Formula & Symmetry & Method & Remark & Result \\
\hline
lithium manganese(II) phosphate (LiMnPO$_4$) & Pc & r2SCAN+U & - & cell volume V 177.0 Å³; number of formula units Z 2 \\
Hg3SnS4 & Pm-3m & GGA-PBEsol & - & cell volume V 168.0 Å³; number of atoms in the cell 8; volume per atom 21.01 Å³ \\
KBiHg$_2$F$_8$ & Pmmm & r²SCAN & - & cell volume V 183.2 Å³; number of atoms in the cell 12 \\
MgIn$_2$SnN$_4$ & I$\bar{4}$2m & r²SCAN & - & cell volume V 236.3 Å³; number of atoms in the cell 16 \\
Al5GaP6 & P31m & GGA-PBEsol & - & cell volume V (12 atoms) 245.0 Å³; volume per atom 20.41 Å³ \\
cubic indium mononitride & - & MACE-MPA-0 (machine-learned potential) & - & cell volume V (Z = 4) 129.7 Å³ \\
K$_2$CeMnO$_4$ & P2/m & r2SCAN+U & - & cell volume V (8 atoms) 124.1 Å³; volume per atom 15.51 Å³ \\
hcp indium metal & - & PET-MAD-S 1.6 (machine-learned potential) & - & cell volume V 52.26 Å³; number of atoms in the cell 2 \\
Ba$_2$Mg$_2$SnN$_4$ & Ibam & r²SCAN & - & cell volume V 606.6 Å³; number of formula units Z 4 \\
SiGeO$_4$ & P2$_1$ & PET-OMat-S+D3(BJ) (machine-learned potential) & - & cell volume V 182.4 Å³; number of atoms in the cell 12 \\
Ga$_8$Sn & I4/mmm & r²SCAN & - & cell volume V (18 atoms) 343.8 Å³; volume per atom 19.10 Å³ \\
layered perovskite RbLaNb$_2$O$_7$ & Imma & r2SCAN+rVV10 & - & cell volume V 662.2 Å³; number of formula units Z 4 \\
VMnFeMg & P4$_2$/mmc & r2SCAN+rVV10 & doubtful & cell volume V 117.6 Å³; number of formula units Z 2; volume per atom 14.69 Å³ \\
CsRb$_2$TaS$_2$Se$_2$ & Fmm2 & AM05 & - & cell volume V (32 atoms) 1172 Å³ \\
BaSr$_3$Rh$_4$Co$_4$Sn$_8$ & I4mm & PET-OMat-S (machine-learned potential) & - & cell volume V 878.2 Å³; number of formula units Z 2 \\
LiTiPb2O6 & R3 & r²SCAN & - & cell volume V (hexagonal axes, 30 atoms) 378.0 Å³ \\
ScZr$_2$Bi & I$\bar{4}$ & r²SCAN & - & cell volume V (32 atoms) 779.2 Å³ \\
HfV$_2$Nb$_2$N$_5$ & R3m & PET-MAD-S 1.6 (machine-learned potential) & - & cell volume V (hexagonal axes, 30 atoms) 305.4 Å³ \\
RbCdF$_2$Cl & P4mm & GGA-PBEsol & - & cell volume V (5 atoms) 112.6 Å³ \\
FeNiH$_4$ & Cmmm & r²SCAN & - & cell volume V 80.55 Å³; number of formula units Z 2 \\
BeCo$_2$O$_3$ & Imm2 & GGA-PBE & - & cell volume V (Z = 2) 116.5 Å³; volume per atom 9.708 Å³ \\
K2PdBrF3 & Pma2 & r2SCAN+rVV10 & - & cell volume V (14 atoms) 288.5 Å³ \\
Ga$_2$AlN$_3$ & Imm2 & r2SCAN+rVV10 & - & cell volume V 132.2 Å³; number of formula units Z 2; volume per atom 11.02 Å³ \\
cadmium(II) selenide (CdSe) & P4$_2$/mnm & GGA-PBEsol & - & cell volume V 236.0 Å³; number of atoms in the cell 8 \\
YCdSi & P$\bar{6}$m2 & r²SCAN & - & cell volume V (3 atoms) 66.66 Å³ \\
LiAg$_2$TaSe$_4$ & P$\bar{4}$2m & MS-B86bl & - & cell volume V 246.4 Å³; number of atoms in the cell 8 \\
ZnAl2Se4 & Aem2 & PET-OMAD-S (machine-learned potential) & - & cell volume V (Z = 4) 659.4 Å³ \\
caesium (Cs) & P6$_3$/mmc & MS2 & - & cell volume V (2 atoms) 241.4 Å³ \\
NiMnFe$_2$O$_6$ & R3 & GGA-PBE & - & cell volume V (hexagonal axes) 294.0 Å³; number of atoms in the cell 30; volume per atom 9.800 Å³ \\
FeCoNi & Imm2 & GGA-PBEsol & - & cell volume V (6 atoms) 63.94 Å³; volume per atom 10.66 Å³ \\
AuSnSb & P213 & r²SCAN & - & cell volume V 299.0 Å³; number of atoms in the cell 12 \\
Ce3Al & P63/mmc & vdW-DF-cx & - & cell volume V 194.9 Å³; number of atoms in the cell 8 \\